{"compound": "trigonal Zn2SeTe", "space_group": "P3m1, #156", "method": "LDA", "unit cell volume (4 atoms) [Å³]": 96.28}
{"compound": "monoclinic Na2Ti6O13", "space_group": "C2/m, #12", "method": "r2SCAN", "unit cell volume [Å³]": 511.1, "number of atoms in the cell": 42, "volume per atom [Å³]": 12.17}
{"compound": "AsTe", "space_group": "Fm-3m", "method": "PET-OMat-S (machine-learned potential)", "unit cell volume [Å³]": 208.2, "number of atoms in the cell": 8, "volume per atom [Å³]": 26.03}
{"compound": "orthorhombic Ta2NiOs2Rh", "space_group": "Pmma, #51", "method": "PBEsol", "unit cell volume (12 atoms) [Å³]": 172.4, "volume per atom [Å³]": 14.37}
{"compound": "tetragonal Mg2CdHgTe4", "space_group": "I-4, #82", "method": "PBEsol", "unit cell volume [Å³]": 542.1, "number of atoms in the cell": 16}
{"compound": "SrCr2Al9", "space_group": "P6/mmm", "method": "PBE", "unit cell volume (12 atoms) [Å³]": 221.0}
{"compound": "Sr3MgO4", "space_group": "Pm-3m", "method": "optB88-vdW", "unit cell volume [Å³]": 127.2, "number of atoms in the cell": 8}
{"compound": "trigonal Li3Ag14HBr18", "space_group": "P31m, #157", "method": "r²SCAN+D4", "unit cell volume [Å³]": 991.4, "number of atoms in the cell": 36, "volume per atom [Å³]": 27.54}
{"compound": "cubic Ca3Ga2Si3O12", "space_group": "Ia-3d, #230", "method": "r2SCAN", "unit cell volume (Z = 8) [Å³]": 1720}
{"compound": "half-Heusler ScAuSn", "space_group": "F-43m, #216", "method": "PET-OMat-S (machine-learned potential)", "unit cell volume [Å³]": 276.0, "number of atoms in the cell": 12}
{"compound": "ZnBi2SnO6", "space_group": "R3", "method": "SevenNet-0 (machine-learned potential)", "unit cell volume (hexagonal axes, 30 atoms) [Å³]": 419.8, "volume per atom [Å³]": 13.99}
{"compound": "rhombohedral LiNCO", "space_group": "R-3, #148", "method": "HSE06", "unit cell volume (hexagonal axes, 72 atoms) [Å³]": 962.6}
{"compound": "monoclinic Sc4In3YN8", "space_group": "Pm, #6", "method": "PET-MAD-S 1.6 (machine-learned potential)", "unit cell volume [Å³]": 195.0, "number of formula units Z": 1}
{"compound": "tetragonal LaLuS2", "space_group": "P4/mmm, #123", "method": "PET-OMat-S (machine-learned potential)", "unit cell volume (4 atoms) [Å³]": 90.60, "volume per atom [Å³]": 22.65}
{"compound": "LiCaCoH6", "space_group": "F-43m", "method": "PBEsol", "unit cell volume [Å³]": 300.5, "number of formula units Z": 4}
{"compound": "InAlSi2", "space_group": "P4/mmm", "method": "r2SCAN", "unit cell volume [Å³]": 74.53, "number of formula units Z": 1}
{"compound": "HPO3", "space_group": "P21", "method": "r²SCAN+U+rVV10", "unit cell volume [Å³]": 107.0, "number of formula units Z": 2}
{"compound": "trigonal HfZrNbS6", "space_group": "P312, #149", "method": "r²SCAN+D3(BJ)", "unit cell volume (9 atoms) [Å³]": 191.4}
{"compound": "triclinic ZnAl3GeN5", "space_group": "P1, #1", "method": "r2SCAN", "unit cell volume (20 atoms) [Å³]": 215.6}
{"compound": "monoclinic ZrTiS3", "space_group": "C2/m, #12", "method": "r2SCAN", "unit cell volume [Å³]": 387.8, "number of atoms in the cell": 20}
{"compound": "monoclinic Cu2HfS2Se", "space_group": "C2/m, #12", "method": "MACE-MPA-0 (machine-learned potential)", "unit cell volume (Z = 4) [Å³]": 489.9}
{"compound": "cubic Ba3PbO5", "space_group": "P-43m, #215", "method": "OFR2", "unit cell volume (Z = 1) [Å³]": 187.4}
{"compound": "tetragonal CsNaMgSe2", "space_group": "I-4m2, #119", "method": "HSE06", "unit cell volume (Z = 2) [Å³]": 309.2}
{"compound": "LaIrP", "space_group": "P213", "method": "r2SCAN", "unit cell volume [Å³]": 251.3, "number of formula units Z": 4}